With r2SCAN meta-GGA, we obtain for TiMoIr6 (space group P-6m2) an atomic volume of 14 A^3/atom.

Calculations on CaLaNi4Ge2 (space group P-6m2) with r2SCAN meta-GGA yield a shortest Ni–Ge distance of 2.39 angstrom, a shortest Ca–Ni distance of 2.85 angstrom and a shortest La–Ni distance of 2.87 angstrom.

With r2SCAN meta-GGA, we obtain for the (1 1 0) face of TaGe (space group P213) (remark: on (110), next to Ta) a dissociative adsorption barrier of gas-phase CH4 (r2SCAN) of 0.572 eV, a DFT-r2SCAN energy of side-by-side CH4 dissociation products of -0.07 eV and a r2SCAN TS energy for CH4 dissociation relative to the gas-phase molecule and clean surface of 0.57 eV.

With r2SCAN+rVV10, we obtain for Na(110) [Im-3m] grown on AlInN2(010) [Pmc21] [wurtzite (10-10)] a shortest interatomic distance across the interface of 2.47 angstrom and an interface dipole potential of -1.46 eV.

With HSE06 hybrid DFT, we obtain for Ba2InIrO6 (space group C2/m) a hole density-of-states effective mass of 6.3 mₑ and a 300 K effective density of valence-band states NV of 4e+20 cm⁻³.

Calculations on C12H12Cl2GaN (space group P21) with r2SCAN+rVV10 yield a 2p orbital population per N atom (occupied states) of 3.2, a barycentre of the filled part of the N 2p band referenced to the valence band edge Ev of -5.38 eV, a 1s orbital population per H atom (occupied states) of 0.7, a barycentre of the filled part of the H 1s band referenced to the valence band edge Ev of -5.43 eV, a 4s orbital population per Ga atom (occupied states) of 0.9 and a barycentre of the filled part of the Ga 4s band referenced to the valence band edge Ev of -7.13 eV.

With r2SCAN+rVV10, we obtain for the (10-10) face of 1T-NiTe2 (space group P-3m1) (outermost layer Te, subsurface Ni) an outward relaxation of surface Te atoms relative to the slab center of -0.14 angstrom.

Calculations on the (001) surface of Ba3P2 (space group I-42d) with r2SCAN meta-GGA yield a surface energy σ of 0.5 J m⁻².

Calculations on KLi3Fe(C2O4)3 (space group C2/c) with r2SCAN+U yield a K rms displacement from equilibrium along a, ⟨u_a²⟩^(1/2), at 298 K of 0.235 angstrom, a √⟨u_b²⟩ of K at 298 K of 0.203 angstrom, a root mean square atomic displacement (K, ∥ c, 298 K) of 0.228 angstrom, a Li rms displacement from equilibrium along a, ⟨u_a²⟩^(1/2), at 298 K of 0.143 angstrom, a √⟨u_b²⟩ of Li at 298 K of 0.150 angstrom and a root mean square atomic displacement (Li, ∥ c, 298 K) of 0.147 angstrom.

With r2SCAN meta-GGA, we obtain for CaFe2B6 (space group Immm) a logarithmic volume derivative of the magnetic moment of 2.28 and a K of 201 GPa.

With r2SCAN meta-GGA, we obtain for HfTi2Ir3 (space group P4/mmm) an atomic volume of 16 A^3/atom.

Calculations on Ti6In2N (space group P-3m1) with PET-OMat-S (machine-learned potential) (remark: doubtful: the cell is unstable against strain in DFT) yield a bulk modulus B of 115 GPa.

With r2SCAN+U, we obtain for CaCoF6 (space group R-3) a site-projected magnetic moment of Co of 0.89 Bohr magnetons.

With r2SCAN meta-GGA, we obtain for V5Mo4Pd (space group P4/mmm) an EFG tensor eigenvalue Vzz for Pd of -4.04 ×10²¹ V/m², an EFG asymmetry (Pd) of 0.00, a magnitude of the Pd quadrupole coupling constant of 64.5 MHz and a max. NQR freq. (Pd) of 19.4 MHz.

With r2SCAN meta-GGA, we obtain for Sc3Ru3SiSb2 (space group P-62m) a magnitude of the Ru quadrupole coupling constant of 26.5 MHz, a max. NQR freq. (Ru) of 7.64 MHz, an EFG tensor eigenvalue Vzz for Si of -1.28 ×10²¹ V/m², an EFG asymmetry (Si) of 0.00, an EFG tensor eigenvalue Vzz for Sb of -9.13 ×10²¹ V/m² and an EFG asymmetry (Sb) of 0.00.

Calculations on Mn3N (space group P6322) with r2SCAN meta-GGA yield a bulk modulus B of 92 GPa.